{"compound": "N₂H₈VF₅", "space_group": "Pnma", "method": "r2SCAN+U+rVV10", "energy of formation [eV per atom]": -1.5}
{"compound": "CoFe₃LuAs₁₂", "space_group": "R-3", "method": "r2SCAN meta-GGA", "net moment [μB per atom]": 0.0}
{"compound": "TiSn₂S₃Se₃", "space_group": "P3m1", "system": "under an applied pressure of 1 GPa", "method": "r2SCAN+rVV10", "lowest optical phonon at the zone centre (negative if imaginary) [cm⁻¹]": 24.38}
{"compound": "AlGaZn₂Ba", "space_group": "I4mm", "method": "r2SCAN meta-GGA", "quadrupole coupling size (Zn) [MHz]": 6.28, "highest NQR line (Zn) [MHz]": 1.88, "field gradient Vzz (Ga) [×10²¹ V/m²]": 1.27, "field gradient's asymmetry (Ga)": 0.00, "quadrupole coupling size (Ga) [MHz]": 5.27, "highest NQR line (Ga) [MHz]": 2.64}
{"compound": "Nb₄Sr₂Li₂O₁₃", "space_group": "I4/mmm", "method": "r2SCAN meta-GGA", "field gradient Vzz (Li) [×10²¹ V/m²]": 0.22, "field gradient's asymmetry (Li)": 0.00, "quadrupole coupling size (Li) [MHz]": 0.214, "highest NQR line (Li) [MHz]": 0.107, "field gradient Vzz (Sr) [×10²¹ V/m²]": 0.142, "field gradient's asymmetry (Sr)": 0.00}
{"compound": "Al₂Zn₄MgBa", "space_group": "R-3m", "method": "r2SCAN meta-GGA", "mean Bader basin volume (Ba) [Å³]": 29.9, "mean Bader basin volume (Mg) [Å³]": 6.3, "mean Bader basin volume (Zn) [Å³]": 24.1, "mean Bader basin volume (Al) [Å³]": 16.9}
{"compound": "CrMgP₄O₁₂", "space_group": "C2/c", "method": "r2SCAN+U", "site moments (Cr) [μB]": 3.15}
{"compound": "AlCoFeB₂", "space_group": "Amm2", "method": "r2SCAN meta-GGA", "mean interband ε2 from 800 to 2500 nm": 20}
{"compound": "Ba4Pd", "space_group": "P2/m", "method": "r2SCAN+rVV10", "states at the Fermi level [per eV per atom]": 0.48}
{"compound": "Ru₄MnTi₅", "space_group": "P4/mmm", "method": "r2SCAN meta-GGA", "mean Bader basin volume (Ti) [Å³]": 9.4, "mean Bader basin volume (Mn) [Å³]": 16.8, "mean Bader basin volume (Ru) [Å³]": 19.7}
{"compound": "SrZn2Bi2", "space_group": "P-3m1", "method": "r2SCAN+rVV10", "permittivity at 633 nm (ε1)": 19, "permittivity at 633 nm (ε2)": 11}
{"compound": "InSc₂YC", "space_group": "P4/mmm", "method": "r2SCAN meta-GGA", "field gradient Vzz (Y) [×10²¹ V/m²]": -18.4, "field gradient's asymmetry (Y)": 0.00, "field gradient Vzz (Sc) [×10²¹ V/m²]": -10.7, "field gradient's asymmetry (Sc)": 0.02, "quadrupole coupling size (Sc) [MHz]": 56.9, "highest NQR line (Sc) [MHz]": 12.2}
{"compound": "BiAu₂Pd", "space_group": "F-43m", "method": "r2SCAN meta-GGA", "colour CIELAB (L*)": 86, "colour CIELAB (a*)": -8, "colour CIELAB (b*)": 11, "colour CIELAB (C*)": 14}
{"compound": "Al₂GaScN₄", "space_group": "P3m1", "system": "+0.5% [0001] uniaxial strain", "method": "PET-OMat-S (machine-learned potential)", "mean lattice thermal conductivity at 300 K [W/(m K)]": 67.39, "lattice thermal conductivity across the c axis at 300 K [W/(m K)]": 85.20, "lattice thermal conductivity along the c axis at 300 K [W/(m K)]": 31.79, "mean lattice thermal conductivity at 300 K with a single isotope of each element [W/(m K)]": 68.84}
{"compound": "ZrPdIn2", "space_group": "Cmcm", "method": "r2SCAN meta-GGA", "field gradient Vzz (Zr) [×10²¹ V/m²]": -1.99, "field gradient's asymmetry (Zr)": 0.57, "quadrupole coupling size (Zr) [MHz]": 8.47, "highest NQR line (Zr) [MHz]": 2.41, "field gradient Vzz (Pd) [×10²¹ V/m²]": 4.21, "field gradient's asymmetry (Pd)": 0.06}
{"compound": "Si3Sn", "space_group": "I4/mmm", "method": "r2SCAN meta-GGA", "density of states within about 0.2 eV of the Fermi level [states/eV per atom]": 0.478, "mean Fermi velocity [10⁵ m/s]": 14.25, "Drude plasma energy (mean over directions) [eV]": 14.16, "Drude plasma energy (in the basal plane) [eV]": 14.70, "Drude plasma energy (along c) [eV]": 13.00, "resistivity times mean free path, ρλ (mean over directions) [10⁻¹⁶ Ω m²]": 4.307}
{"compound": "Sn₅InCo₃", "space_group": "P6/mmm", "method": "r2SCAN meta-GGA", "states at the Fermi level [per eV per atom]": 0.62}
{"compound": "V₂Ta₃TiC", "space_group": "Fd-3m", "method": "r2SCAN meta-GGA", "energy of formation [eV per atom]": -0.3}
{"compound": "La₂GeS₅", "space_group": "P2₁/c", "method": "r2SCAN meta-GGA", "mean Bader charge (La) [e]": 1.96, "mean Bader charge (Ge) [e]": 1.43, "mean Bader charge (S) [e]": -1.07}
{"compound": "SnCdSiO₅", "space_group": "C2/c", "method": "r2SCAN meta-GGA", "mean electron mass [electron masses]": 0.33}
{"compound": "TaZrHfS₆", "space_group": "P3m1", "method": "rev-vdW-DF2", "density of states within about 0.2 eV of the Fermi level [states/eV per atom]": 0.300}
{"compound": "Y2CoO5", "space_group": "Pnma", "method": "r2SCAN+U", "volume [Å³ per atom]": 13}
{"compound": "MnVB₄", "space_group": "P6/mmm", "method": "r2SCAN meta-GGA", "interband ε2 (3 eV)": 13, "interband ε2 (5 eV)": 7.4}
{"compound": "inverse Heusler CoFe₂Si", "method": "DFT-LDA", "spin moment of Fe [μB]": 2.48, "spin moment of Co [μB]": 1.00}
{"compound": "AuScO₂", "space_group": "P6₃/mmc", "method": "r2SCAN meta-GGA", "energy of formation [eV per atom]": -2.4}
{"compound": "SnLi₂GeCl₆", "space_group": "R3", "method": "r2SCAN+rVV10 shifted to the HSE06 gap", "refractive index at long wavelengths": 1.92, "electronic permittivity": 3.67, "refractive index at 589 nm": 1.97, "birefringence at long wavelengths": 0.020, "birefringence at 589 nm": 0.026, "Abbe number": 23}
{"compound": "AuIr5S8", "space_group": "F-43m", "method": "r2SCAN meta-GGA", "energy of formation [eV per atom]": -0.4}
{"compound": "InAu₃Ba₃", "space_group": "C2/m", "method": "r2SCAN meta-GGA", "mean Bader basin volume (Ba) [Å³]": 30.2, "mean Bader basin volume (Au) [Å³]": 36.1, "mean Bader basin volume (In) [Å³]": 28.3}
{"compound": "IrLa₆O₁₂", "space_group": "R-3", "method": "r2SCAN meta-GGA", "elastic constant (C15) [GPa]": -2.4}
{"compound": "Nb₂PS₁₀", "space_group": "P2₁2₁2", "system": "S vacancy, 4c (0.17, 0.11, 0.6)", "method": "r2SCAN+rVV10 with HSE06 band edges", "remark": "From another starting structure this defect rearranged the whole cell, so a lower form exists, its energies are upper limits, and its levels may be wrong", "transition level above valence band (0/-1) [eV]": 2.14, "transition level below conduction band (0/-1) [eV]": 0.22}
{"compound": "(1 1 0) Al₂CoMn surface", "space_group": "P4/mmm", "system": "a half-occupied layer of Al termination above MnCo", "method": "r2SCAN meta-GGA", "surface energy [J/m²]": 2.2}
{"compound": "SnCu₆O₈", "space_group": "Fm-3m", "system": "under an applied pressure of 6 GPa", "method": "r2SCAN meta-GGA", "density of states within about 0.4 eV of the Fermi level [states/eV per atom]": 0.419}